Simulation summary

## GdTbCu2O2Te2 (P4mm, no. 99)
r2SCAN meta-GGA results
total magnetic moment without the Tb 4f contribution: 0.00 μB per formula unit